DFT results

DFT-PBE run on GdRu2SiC [Cmcm] finished: unit-cell volume = 306.0 Å³, number of atoms in the cell = 20
r²SCAN+rVV10 run on cubic mercury monoxide [Pm-3m, No. 221] finished: unit-cell volume = 26.04 Å³, number of atoms in the cell = 2
DFT (LDA) run on rhombohedral SnAs2P2I2 [R3m, No. 160] finished: unit-cell volume (hexagonal axes) = 510.4 Å³, number of formula units Z = 3
DFT-PBEsol run on orthorhombic LiMnPO [Pmma, No. 51] finished: unit-cell volume = 100.5 Å³, number of formula units Z = 2
AM05 run on hexagonal LaZrNi4Ga2 [P-6m2, No. 187] finished: unit-cell volume = 126.1 Å³, number of formula units Z = 1
Stillinger-Weber (force field) run on Hg2SSe [P3m1] finished: unit-cell volume = 106.3 Å³, number of formula units Z = 1
DFT-PBEsol run on BaSrHf2O6 [Fm-3m] finished: unit-cell volume (40 atoms) = 562.0 Å³
r²SCAN0 run on monoclinic GeP [C2/m] finished: unit-cell volume (Z = 12) = 550.8 Å³